DFT results

In₂B₂PSb₃ [#115] by PET-OMAD-S (machine-learned potential) => volume of the unit cell 185.8 Å³, number of formula units Z 1
Mn₂B₅ [#194] by DFT-PBEsol => volume of the conventional unit cell 102.8 Å³, number of formula units Z 2
AcBiTe [#62] by DFT-r2SCAN => unit-cell volume (12 atoms) 431.0 Å³
Y₃GaO [#221] by DFT-PBEsol => unit cell volume (Z = 1) 100.1 Å³
TiGa2Al [I4/mmm] by TM => volume of the conventional unit cell 120.8 Å³, number of formula units Z 2
CaNi₃Al₂ [#191] by DFT-r2SCAN => unit cell volume (18 atoms) 268.4 Å³
LuTi₂Ir₂ [#69] by DFT-PBEsol => unit cell volume (20 atoms) 369.4 Å³
CaMnIrGe₂ [#119] by DFT-r2SCAN => unit cell volume 177.7 Å³, number of atoms in the cell 10, volume per atom 17.77 Å³
CaMgSb [I4/mmm] by DFT-PBEsol => volume of the conventional unit cell (12 atoms) 312.0 Å³, volume per atom 26.00 Å³
InGa₄P₅ [#119] by DFT-PBEsol => unit cell volume 422.3 Å³, number of formula units Z 2, volume per atom 21.11 Å³
SrMg₄Ge₃ [#123] by DFT-r2SCAN => cell volume V 180.7 Å³, number of atoms in the cell 8
WVO₄ [#65] by DFT-PBE => cell volume V 130.3 Å³, number of formula units Z 2, volume per atom 10.86 Å³